Simulation summary

Formula & Symmetry & Case & Method & Remark & Result \\
\hline
triclinic AsCdGe$_2$MgP$_3$ & P1, #1 & uniaxial [010] strain of +4.5% & r²SCAN & - & unit-cell parameter a 5.739 Å; lattice parameter b 6.096 Å; c lattice constant 6.729 Å; volumetric mass density 4.027 g/cc; nearest-neighbor distance averaged over all atoms 2.410 Å; shortest As–neighbor distance in the first coordination shell 2.442 Å \\
NaLi2AsO4 & Pmn21 & holes & r2SCAN + spin-orbit coupling & The holes are so heavy that they may hop rather than move in bands, which the calculation assumes & Seebeck coefficient at 600 K and a carrier concentration of 1e+18 cm⁻³ 852 uV/K; Seebeck coefficient at 600 K and a carrier concentration of 1e+19 cm⁻³ 654 uV/K; Seebeck coefficient at 600 K and a carrier concentration of 1e+20 cm⁻³ 456 uV/K; Seebeck coefficient at 600 K and a carrier concentration of 1e+21 cm⁻³ 264 uV/K \\
Cu$_6$Sn$_5$(001) [C2/c]/InAs(110) [F$\bar{4}$3m] & - & - & r2SCAN+rVV10 with HSE06 band edges & this method failed a lab check: a barrier's change between two metals on one substrate & Φ$_{Bn}$ -0.20 eV; Φ$_{Bp}$ 0.49 eV \\
triclinic IrO$_8$RhSr$_2$ & P$\bar{1}$, #2 & - & r²SCAN & - & average electron effective mass 7.10 m₀ \\